{"compound": "tetragonal CaGa₃Al", "space_group": "No. 107", "method": "PET-OMat-S (machine-learned potential)", "unit cell volume [Å³]": 209.7, "number of atoms in the cell": 10}
{"compound": "rhombohedral ordered PdTe₁.₂₅S₀.₇₅", "space_group": "No. 146", "method": "MACE-MPA-0 (machine-learned potential)", "unit cell volume (hexagonal axes) [Å³]": 800.5, "number of atoms in the cell": 36}